DFT results

- P6/mmm LaGa2(0001) on Pca21 ZrO2(100): r2SCAN+rVV10 shortest interatomic distance across the interface 2.25 Å, interface dipole potential -0.45 eV
- YC₇ in C2/m, spin-orbit: if heavy: phonons alone in r2SCAN, at 300 K ρph(300 K) 19.26 μΩ cm, r2SCAN electron mean free path at 300 K, including any spin-orbit correction 11.2 nm
- TiWRu3Co2Ni in I212121, at 4 GPa: DFT (r2SCAN) cell length a 5.225 Å, unit-cell edge length b 5.226 Å, c-axis lattice parameter 14.75 Å, mass per unit volume 11.73 g/cc, mean distance to the closest neighbouring atom 2.556 Å, shortest bond length from Ru to its first coordination sphere 2.562 Å
- NiPt₂Se₆ in C2/m, p-type conduction: HSE06+SOC 300 K Seebeck coefficient when doped to 1e+18 carriers per cubic centimeter -102 μV K⁻¹, 300 K Seebeck coefficient when doped to 1e+19 carriers per cubic centimeter 197 μV K⁻¹, 300 K Seebeck coefficient when doped to 1e+20 carriers per cubic centimeter 133 μV K⁻¹, 300 K Seebeck coefficient when doped to 1e+21 carriers per cubic centimeter 21 μV K⁻¹